Pm-3n V3Ge(110) on P-4m2 AlInP2(100) [zincblende (110)]; r2SCAN+rVV10; minimum interfacial distance 2.27 Å; potential step due to the interface dipole -0.892 eV
SrAs₂O₆ [P6₃/mcm], ion: Mn2+, site: Sr; r2SCAN+U, scaled to measurement; Eem(Mn²⁺) from r²SCAN+U 2.34 eV
PdCu₆Au [P4/mmm]; r2SCAN; NN Cu–Cu separation 2.59 Å; dNN(Pd–Cu) 2.59 Å; dNN(Cu–Au) 2.62 Å
MgPd4Sn [C2/m]; r2SCAN; imaginary part of the interband dielectric function at 0.5 eV 62; imaginary part of the interband dielectric function at 0.75 eV 32; imaginary part of the interband dielectric function at 1 eV 23; imaginary part of the interband dielectric function at 1.25 eV 14; imaginary part of the interband dielectric function at 1.5 eV 12; imaginary part of the interband dielectric function at 2 eV 11
NpAsS [P4/nmm], (001) biaxial strain, ε = +0.5%; PET-OMat-S (machine-learned potential); atomic volume 20 A^3/atom
BaMgAg [Pnma]; r2SCAN; unscreened intraband plasma energy 3.15 eV; minimum Drude plasma frequency over polarization directions 2.43 eV; lowest plasmon energy 8.25 eV; Q_LSP (−ε′/ε″) at 633 nm 0.76; solar absorptance αs (opaque) 35 %; daylight transmission at 10 nm thickness 40 %
K2LiNbO4 [P21/c]; r2SCAN; number of electrons in occupied 3p states per K atom 6.0; band center ε_3p − E_VBM of occupied K states -11.53 eV; number of electrons in occupied 4d states per Nb atom 2.8; band center ε_4d − E_VBM of occupied Nb states -2.23 eV; number of electrons in occupied 2p states per O atom 5.0; band center ε_2p − E_VBM of occupied O states -1.07 eV
Ca3AgAl3Ge2 [P-62m]; r2SCAN; spectral reflectance R(λ) at 450 nm 54 %; spectral reflectance R(λ) at 550 nm 61 %; spectral reflectance R(λ) at 633 nm 56 %; spectral reflectance R(λ) at 650 nm 53 %
Sc3Ru2Pt [P4/mmm]; r2SCAN; atomic volume 17 A^3/atom
MgSnAsP [I2₁2₁2₁], Mg monovacancy; r2SCAN+rVV10 with HSE06 band edges; ZPL (h⁺ capture at q = -1) 1.06 eV; relaxation energy for hole capture in charge state -1 0.45 eV; peak emission energy Eem for hole capture at charge -1 (if radiative) 0.61 eV; emission FWHM at room temperature for hole capture in charge state -1 0.36 eV
Ga₀.₈₇₅In₀.₁₂₅As/MgS heterojunction on GaAs(110); HSE06 + SOC (remark: this method failed a lab check: barrier for electrons); conduction band offset (second layer relative to the first layer) 0.697 eV
Bi₂Ge₂O₇ [C2/m]; HSE06; electron effective mass m* 0.55 m_e